Simulation summary

| Formula | Space group | Case | Method | Remark | Work function φ [eV] |
|---|---|---|---|---|---|
| Heusler Pd2TiAl | Fm-3m | (331) surface | r²SCAN | - | 4.0 |
| VCrFe2 | #216 | (110)-oriented surface, 4.0 Å thick | SOGGA | - | 4.7 |
| Sc3TaCo4 | #123 | (104)-oriented surface | r²SCAN | - | 4.1 |
| Na2TaVSe4 | #187 | (11-20)-oriented surface, 5.2 Å thick | GGA-PBEsol | - | 4.1 |
| WMo3 | #71 | (011)-oriented surface, terminated by half a layer of Mo, with Mo and W beneath | r²SCAN | - | 3.6 |
| Ta4MoC4 | #87 | (110)-oriented surface, Mo-terminated, with TaC beneath | r²SCAN | - | 3.3 |
| Fe6CoPt | #200 | (111)-oriented surface | r²SCAN | - | 4.2 |
| Ti5RhPd4 | P4/mmm | (101) surface, 8.4 Å film | HSE | - | 3.8 |
| Ni3InBi | #187 | (11-20)-oriented surface, 6.4 Å thick | LDA | - | 4.6 |
| MoNi5 | #65 | (100)-oriented surface, 3.6 Å thick | HSE | - | 4.9 |
| CuAuSn | #139 | (100)-oriented surface, 8.2 Å thick | r²SCAN | doubtful: the k-mesh, or the interpolation on it, may be too coarse | 4.5 |
| trirutile-type manganese antimonate | - | (112)-oriented surface | r²SCAN | - | 5.3 |
| CoAg3Cu2 | #12 | (100)-oriented surface, 8.2 Å thick | HSE | doubtful | 4.3 |
| Sr-122 | #139 | (103)-oriented surface, Fe-terminated, with As beneath | r²SCAN | - | 3.8 |
| A15 Ta3Au | - | (221)-oriented surface | r2SCAN+rVV10 | - | 4.1 |
| VMo2 | - | (010) thin film, thickness ≈ 11 Å, indexed as {110} in the underlying cubic cell, Cr substituted for the outermost V | rMS-RPBEl | - | 4.4 |
| Magnéli phase V5O9 | #2 | (001)-oriented surface, O-terminated, with V2O and O beneath | r²SCAN | - | 4.4 |
| YFe2Si2 | I4/mmm | (116) surface, no spin | GGA-PBEsol | - | 4.1 |
| Sc5Ge4 | #62 | (010)-oriented surface, Ge-terminated, with Sc beneath | r²SCAN | - | 4.9 |
| Y3ScAl4 | #123 | (101)-oriented surface, Al-terminated, with Al beneath | r²SCAN | - | 3.9 |
| MgPd3Au3 | #176 | (10-11)-oriented surface, 7.6 Å thick | WC | - | 4.3 |
| Ti6ON2 | #58 | (103)-oriented surface | r2SCAN+rVV10 | - | 3.2 |
| USbTe | #129 | (100)-oriented surface, USbTe-terminated, with USbTe beneath | r2SCAN+rVV10 | - | 4.2 |
| monoclinic cobalt monogermanide | #12 | (510)-oriented surface, Ge-terminated, with Ge and 4 Co beneath | r²SCAN | - | 4.8 |
| Ti9Zn6Sn2N6 | #2 | (001)-oriented surface | r²SCAN | - | 4.7 |
| MgB2C | Amm2 | (110) surface | r²SCAN | - | 3.9 |
| Fe6GeB2 | #12 | (112)-oriented surface | r²SCAN | - | 4.4 |
| W6Fe7 | R-3m | (10-11) surface, ending in W over 2 Fe | r²SCAN | - | 4.5 |
| Sc2SiS | #63 | (110)-oriented surface, Sc-terminated, with S, Sc and Si beneath | r²SCAN | - | 2.6 |
| YPtSn | #189 | (0001)-oriented surface, Y3Pt-terminated, with Pt2Sn3 beneath | r²SCAN | - | 3.1 |
| Au2Cd3 | #164 | (01-11)-oriented surface | r²SCAN | - | 4.1 |
| GeV2O6 | P-1 | (010) surface, ending in O over O and V | r²SCAN | - | 6.0 |